Task: estimate the r2SCAN result for YMn4Ga4Al4 (I4/mmm, no. 139).
Answer: unit cell volume 405.1 Å³, number of formula units Z 2 and volume per atom 15.58 Å³

Q: What does MS2 give for Na$_2$CuInP$_2$ (P$\bar{4}$m2)?
A: The unit cell volume is 116.8 Å³ and the number of formula units Z is 1.

Q: What does r2SCAN+D3 give for NaCl-type rubidium hydride?
A: The unit cell volume is 210.5 Å³ and the number of formula units Z is 4.

Q: What does rev-vdW-DF2 give for dicobalt silicide (P6$_3$/mmc)?
A: The unit cell volume (6 atoms) is 63.12 Å³.

Q: What does PBEsol give for Sc$_4$InSnC$_2$ (P$\bar{6}$m2)?
A: The unit cell volume is 143.2 Å³ and the number of atoms in the cell is 8.

Q: What does SCAN give for ZrCrN (P4/nmm)?
A: The unit cell volume (6 atoms) is 72.45 Å³.

Task: estimate the r2SCAN+rVV10 result for gray As (R-3m).
Answer: unit cell volume (hexagonal axes) 131.6 Å³ and number of atoms in the cell 6

Q: What does r2SCAN give for Ba2LuBiO6 (Fm-3m)?
A: The unit cell volume is 624.5 Å³ and the number of atoms in the cell is 40.

Q: What does RPBE give for silicon (Ia$\bar{3}$)?
A: The unit cell volume (16 atoms) is 301.7 Å³.

Q: What does PBEsol give for Zr$_6$InSi (P$\bar{6}$m2)?
A: The unit cell volume is 162.9 Å³ and the number of atoms in the cell is 8.

Task: estimate the r2SCAN result for La$_2$UO$_6$ (Fddd).
Answer: unit cell volume 2053 Å³ and number of atoms in the cell 144

Q: What does r2SCAN give for LiMgIrO$_4$ (Imma)?
A: The unit cell volume (Z = 4) is 307.2 Å³.